DFT results

Crystal & Symmetry & Theory & Remark & Result \\
\hline
intermetallic VMn$_{2}$Rh & P4/mmm & r2SCAN meta-GGA & - & site-resolved magnetic moment (V) -2.34 Bohr magnetons; site-resolved magnetic moment (Mn) 3.40 Bohr magnetons; site-resolved magnetic moment (Rh) 0.35 Bohr magnetons \\
CeYC$_{2}$Cl$_{2}$ & Cm & r2SCAN+rVV10 & - & magnetic moment 0.15 μ_B/atom \\
ordered Cs$_{0.5}$Na$_{0.5}$MgSb$_{0.5}$As$_{0.5}$ & Imm2 & r2SCAN+rVV10 & doubtful: it includes the strain energy of another functional's geometry & formation energy per atom -0.71 eV per atom \\
InCr2Se4 & Fd-3m & r2SCAN meta-GGA & - & ω$_{p}$ 2.15 eV; root-mean-square Fermi velocity 3.67 ×10⁵ m/s; resistivity–mean free path product (ρλ) 41.3 ×10⁻¹⁶ Ω m²; spin polarisation of the current 41 % \\